Simulation summary

With HSE, we obtain for KMgUBr6 [P-31c] a calculated band gap of 3.06 eV.

With r²SCAN+rVV10, we obtain for Rb3InPu3S8 [R-3m] a field gradient Vzz (Rb) of -6.24 ×10²¹ V/m², a field gradient's asymmetry (Rb) of 0.41, a quadrupole coupling size (Rb) of 20.1 MHz, a highest NQR line (Rb) of 10.3 MHz, a field gradient Vzz (In) of 0.53 ×10²¹ V/m² and a field gradient's asymmetry (In) of 0.00.

Calculations on monoclinic TiBaS4 [C2/c] with GGA-PBEsol yield a calculated smallest direct gap of 1.415 eV.

Calculations on orthorhombic In5PdMg2 [Cmcm] with r²SCAN yield a permittivity at 633 nm (ε1) of -34 and a permittivity at 633 nm (ε2) of 23.

With SevenNet-l3i5 (machine-learned potential), we obtain for V4C2PS [P-6m2] a lowest optical phonon at the zone centre (negative if imaginary) of 102.9 cm⁻¹.

Calculations on orthorhombic Al4CoBa [Pmma] with r²SCAN yield a quadrupole coupling size (Co) of 21.1 MHz and a highest NQR line (Co) of 4.44 MHz.

With MACE-MPA-0 (machine-learned potential), we obtain for KSrBiI6 [P312] a lowest optical phonon at the zone centre (negative if imaginary) of 13.87 cm⁻¹.

With r²SCAN, we obtain for a random alloy of Sn0.5Ti0.5O2 [P42/mnm] a mean nearest neighbour distances (Sn–O) of 2.05 Å and a mean nearest neighbour distances (Ti–O) of 1.98 Å.

With r²SCAN+rVV10, we obtain for monoclinic AuPdTlCl6 [Cm] an energy of formation of -0.69 eV per atom.

With r²SCAN shifted to the HSE06 gap, we obtain for orthorhombic Ca2SnO4 (calcium orthostannate) [Pbam] an onset of direct absorption at 1 per μm of 4.68 eV, a calculated onset above band gap of 0.18 eV, an onset of direct absorption at 10 per μm of 5.57 eV, a direct absorption at 589 nm of 0.00 per μm and an efficiency of an ideal solar cell 0.5 μm thick by direct absorption of 0.0 %.

With r²SCAN+rVV10, we obtain for a-Si–O–H (71 at.% Si, 10 at.% O and 19 at.% H, density 2.207 g/cm³) (remark: a learned potential made the glass) a Young's modulus of 93.248 GPa, a mean coordination of 3.752, a mean bond length of 2.248 Å, a formation energy of -0.213 eV/atom and a pressure of 1.642 GPa.

With r²SCAN+rVV10, we obtain for orthorhombic Pu2AgRbTe4 [Cmcm] a field gradient Vzz (Rb) of 0.92 ×10²¹ V/m², a field gradient's asymmetry (Rb) of 0.47, a quadrupole coupling size (Rb) of 2.98 MHz, a highest NQR line (Rb) of 1.55 MHz, a field gradient Vzz (Ag) of -3.08 ×10²¹ V/m² and a field gradient's asymmetry (Ag) of 0.94.

With r²SCAN+rVV10, we obtain for KUSe3 [Pnma] a volume of 29.9 Å³ per atom.

With r²SCAN+rVV10 shifted to the HSE06 gap, we obtain for rhombohedral ZnLaGeBr [R-3m] a calculated onset above band gap of 0.50 eV, an onset of direct absorption at 10 per μm of 1.85 eV, a direct absorption at 589 nm of 39 per μm and an efficiency of an ideal solar cell 0.5 μm thick by direct absorption of 17.1 %.

Calculations on MnFe2Ir [P4/mmm] with r²SCAN yield a sizes of spin moments (with spin-orbit coupling, Mn) of 3.65 μB, a sizes of spin moments (with spin-orbit coupling, Fe) of 2.78 μB, a sizes of spin moments (with spin-orbit coupling, Ir) of 0.23 μB and a net spin moment (with spin-orbit coupling) of 1.85 μB per formula unit.

Calculations on tetragonal Au3MgSr2As4 [P-4m2] with r²SCAN yield a permittivity at 633 nm (ε1) of 6.2 and a permittivity at 633 nm (ε2) of 12.